First-principles data

With r2SCAN+rVV10, we obtain for tetragonal InBa4O (space group #88) a density of states within about 0.4 eV of the Fermi level of 0.907 states/eV per atom.

With mBEEF, we obtain for monoclinic Y6AsP4Bi (space group #12) (-0.8% strain applied along the [001] axis) a density of states within about 0.4 eV of the Fermi level of 0.097 states/eV per atom.